LuRh3B in Pm-3m by DFT (LDA) => unit cell volume 68.62 Å³, number of formula units Z 1, volume per atom 13.72 Å³
VHoO4 in I4_1/amd by revPBE => cell volume 329.8 Å³, number of formula units Z 4